formula, space group, system, functional, remark, defect formation enthalpy ΔHf [eV]
BaScB₂O₆, #148, "neutral Sc antisite on the Ba site, 40-atom cell, μi = μi(pure element)", SCAN+rVV10, doubtful: it includes the strain energy of another functional's geometry, 0.0